| crystal | space group | functional | result |
|---|---|---|---|
| Ta2VB3O12 | I4_1/amd, #141 | r2SCAN meta-GGA | conventional cell volume (72 atoms) 618.5 Å³ |
| PZT 75/25 (Pb4Zr3TiO12) | I4mm, #107 | r2SCAN meta-GGA | conventional cell volume 568.4 Å³; number of atoms in the cell 40; volume per atom 14.21 Å³ |
| AlCrV2O6 | R3 | r2SCAN+U | conventional cell volume (hexagonal axes) 288.9 Å³; number of formula units Z 3 |
| Li2SnS2Se | Cmc21 | PET-OMAD-S+D3(BJ) (machine-learned potential) | unit cell volume (24 atoms) 521.1 Å³ |
| alpha-germanium(II) telluride | R3m, #160 | DFT-LDA | volume of the conventional unit cell (hexagonal axes) 153.7 Å³; number of atoms in the cell 6 |
| Sc2GaP | Cmcm, #63 | r2SCAN+rVV10 | unit cell volume (Z = 4) 308.6 Å³; volume per atom 19.29 Å³ |
| zinc-blende BeSe | F-43m | GGA-PBEsol | volume of the unit cell 135.4 Å³; number of formula units Z 4; volume per atom 16.92 Å³ |
| KZr2Te6 | Amm2 | r2SCAN+rVV10 | unit cell volume 563.4 Å³; number of formula units Z 2; volume per atom 31.30 Å³ |
| RbTlF4 | P4/mmm | HSE06 hybrid DFT | cell volume V 129.7 Å³; number of atoms in the cell 6; volume per atom 21.61 Å³ |
| Pd3Pt | Cmmm, #65 | r2SCAN meta-GGA | unit cell volume (8 atoms) 120.2 Å³ |
| η-trimanganese dinitride | - | optB86b-vdW | volume of the conventional unit cell 94.60 Å³; number of formula units Z 2 |
| Na3LaCl6 | R3 | HSE06 hybrid DFT | cell volume (hexagonal axes) 842.2 Å³; number of formula units Z 3 |